First-principles data

1. orthorhombic TaV3Pt4 [Pmm2, #25]: DFT (PBEsol) conventional cell volume (8 atoms) 118.0 Å³, volume per atom 14.75 Å³
2. C54 TiGe2 [Fddd]: DFT-LDA conventional cell volume 361.9 Å³, number of atoms in the cell 24